r2SCAN+rVV10 gives ZnBe4Te5 (space group P21) a volume of the conventional unit cell of 468.8 Å³ and a number of atoms in the cell of 20.
r2SCAN+rVV10 predicts that molybdenum trisulfide (MoS3) (space group #1) has a volume of the conventional unit cell of 679.0 Å³ and a number of formula units Z of 8.
PBE+D3(BJ) predicts that α-gallium germanium telluride has a volume of the conventional unit cell (hexagonal axes) of 496.5 Å³ and a number of formula units Z of 6.
r2SCAN+U gives indium chromium fluoride (In2CrF4) (space group #139) a volume of the conventional unit cell of 243.7 Å³, a number of atoms in the cell of 14 and a volume per atom of 17.41 Å³.